DFT results

Hf2TiS6 [C2/m], Al on Hf's site; r2SCAN+rVV10 with HSE06 band edges; transition level above valence band (+1/-1): 0.11 eV; transition level below conduction band (+1/-1): 1.20 eV
SnCdLi₂S₄ [Pmn2₁], nitrogen atom occupying a sulfur lattice site (N_S), site 2a at 0 0.68 0.63; r2SCAN with HSE06 band edges; transition level above valence band (+3/+2): 0.17 eV; transition level below conduction band (+3/+2): 2.90 eV; transition level above valence band (0/-1): 1.40 eV; transition level below conduction band (0/-1): 1.66 eV
indium(II) oxide (InO) [I4/mmm], carbon atom occupying an oxygen lattice site (C_O); DD-RSH-CAM; transition level above valence band (-1/-2): 2.33 eV; transition level below conduction band (-1/-2): 0.01 eV
pyrite-type ruthenium diselenide, vacancy on the selenium sublattice (V_Se); DD-RSH-CAM; transition level above valence band (+2/+1): 0.37 eV; transition level below conduction band (+2/+1): 0.82 eV; transition level above valence band (+1/0): 0.60 eV; transition level below conduction band (+1/0): 0.60 eV